crystal; space group; functional; result
SnSi3C4; Pm; PBEsol; "volume of the conventional unit cell 136.7 Å³; number of atoms in the cell 8"
BaPdAlSi2; I-4m2; r2SCAN; "volume of the conventional unit cell 201.5 Å³; number of atoms in the cell 10; volume per atom 20.15 Å³"